Calculated properties

[r2SCAN+rVV10] rhombohedral Li₂PrIBr₂ in R3m, rhombohedral: volume of the unit cell (hexagonal axes, Z = 3) = 442.4 Å³
[r2SCAN+U] YVW2O8 in P2/c: volume of the unit cell = 285.1 Å³, number of atoms in the cell = 24
[r2SCAN+rVV10] monoclinic Ba₃Pa₂PuAs₆ in C2/m, monoclinic: volume of the unit cell = 718.1 Å³, number of formula units Z = 2
[PET-OMAD-S (machine-learned potential)] rhombohedral Zr₃Ge₃N₈ in R3, rhombohedral: volume of the unit cell (hexagonal axes) = 521.6 Å³, number of atoms in the cell = 42
[r²SCAN] 2H-AgGaO₂: volume of the unit cell (Z = 2) = 96.23 Å³
[r²SCAN] orthorhombic HfZrCu₂Ga₂ in Pmc2₁, orthorhombic: volume of the unit cell = 193.4 Å³, number of formula units Z = 2, volume per atom = 16.12 Å³
[r²SCAN] L12 Pd₃Sn in Pm3̄m, cubic: volume of the unit cell = 64.08 Å³, number of formula units Z = 1, volume per atom = 16.02 Å³
[r2SCAN+rVV10] hexagonal Cs₂Ni₃S₄ in P6₃/mmc, hexagonal: volume of the unit cell (18 atoms) = 437.0 Å³
[GGA-PBEsol] tetragonal BaSrO₂ in P4/mmm, tetragonal: volume of the unit cell = 76.91 Å³, number of formula units Z = 1
[HSE] trigonal GaSb₃N₃As in P3m1, trigonal: volume of the unit cell (8 atoms) = 165.2 Å³
[MS2] α-BeH₂ in Ibam, orthorhombic: volume of the unit cell (Z = 12) = 275.8 Å³
[GGA-PBEsol] orthorhombic Y₆Ir₃Co₂NiZn₃ in Imm2, orthorhombic: volume of the unit cell = 557.8 Å³, number of formula units Z = 2
[r2SCAN+rVV10] tetragonal Tl₂PtCl₅Br in I4mm, tetragonal: volume of the unit cell = 468.2 Å³, number of formula units Z = 2
[r²SCAN] tetragonal Mn₂FeP in I4̄, tetragonal: volume of the unit cell = 394.2 Å³, number of formula units Z = 8
[r²SCAN] tetragonal Be₈B₃ in I4/mmm, tetragonal: volume of the unit cell (Z = 2) = 175.1 Å³, volume per atom = 7.960 Å³
[revTPSS] tetragonal Pb₄SnTe₅ in I4/mmm, tetragonal: volume of the unit cell (Z = 2) = 673.8 Å³
[HISS] rhombohedral Cd₂Zn₃STe₄ in R3m, rhombohedral: volume of the unit cell (hexagonal axes) = 870.9 Å³, number of atoms in the cell = 30
[r2SCAN+rVV10] SnSe3 in P2: volume of the unit cell (48 atoms) = 1315 Å³
[GGA-PBEsol] tetragonal Pb₂CuWSe₆ in I4/m, tetragonal: volume of the unit cell (20 atoms) = 461.1 Å³
[HSE] cubic LiTaRhTl in F4̄3m, cubic: volume of the unit cell (Z = 4) = 252.2 Å³, volume per atom = 15.76 Å³
[PET-MAD-S 1.6+D3(BJ) (machine-learned potential)] AlSF in P-1: volume of the unit cell (6 atoms) = 101.3 Å³, volume per atom = 16.88 Å³
[HSE] ZrPd2Zn in I4/mmm: volume of the unit cell = 128.7 Å³, number of formula units Z = 2, volume per atom = 16.09 Å³
[WC] antiperovskite Fe₃ZnC: volume of the unit cell = 52.34 Å³, number of atoms in the cell = 5, volume per atom = 10.47 Å³
[r2SCAN+rVV10] Ca2TeAt2 in P-3m1: volume of the unit cell (5 atoms) = 193.0 Å³, volume per atom = 38.60 Å³